Compound  Symmetry  Case  Theory  Remark  Result
PdV2Te6  C2/m  -  r2SCAN+rVV10  -  magnetization M 0.00 Bohr magnetons per atom
CrZrSbO6  P42nm  -  r2SCAN+U  -  normalized volume derivative of the magnetic moment, (V/M)(dM/dV) 0.20; bulk modulus 211 GPa
In2 Sn1  C2/m  -  HSE06 hybrid DFT  doubtful: it relaxed to a cell whose proportions differ from the given one's by over 8%; without LO-TO splitting  ω_max(Γ) 114 1/cm
Cd1 Pb2 Sn1 Te4  R3m  -  DFT (PBEsol)  -  arithmetic mean of the Voigt and Reuss shear moduli 19.35 GPa; Young's modulus E in the Hill approximation 51.19 GPa; stiffness matrix element C11 74.22 GPa; stiffness matrix element C12 33.42 GPa; stiffness matrix element C13 38.20 GPa; stiffness matrix element C33 65.18 GPa
Cl2 Na5 Nb1 S4  Amm2  -  r2SCAN+rVV10 shifted to the HSE06 gap  -  zero-frequency electronic refractive index 1.95; high-frequency dielectric constant 3.81; optical constant n at 589 nm 2.06; long-wavelength birefringence 0.052; optical anisotropy Δn (589 nm) 0.068; Abbe number Vd 11
Y2SnTe4  C2/m  holes  HSE06+SOC  -  Seebeck coefficient S at T = 600 K and doping concentration 1e+18 cm⁻³ 523 uV/K; Seebeck coefficient S at T = 600 K and doping concentration 1e+19 cm⁻³ 330 uV/K; Seebeck coefficient S at T = 600 K and doping concentration 1e+20 cm⁻³ 157 uV/K; Seebeck coefficient S at T = 600 K and doping concentration 1e+21 cm⁻³ 51 uV/K
Ba4 S2 Sb1  Cmcm  -  r2SCAN+rVV10  -  degree of transport spin polarisation -52 %
Pb2 Sb2 Te5  P-3m1  -  r2SCAN+rVV10 shifted to the HSE06 gap  -  calculated energy difference ΔE (absorption onset minus band gap) 0.23 eV; direct optical absorption onset E_onset at 10 μm⁻¹ 1.24 eV; absorption coefficient at 589 nm from direct transitions 130 per μm; ideal PCE at 0.5 μm absorber thickness (direct transitions only) 19.8 %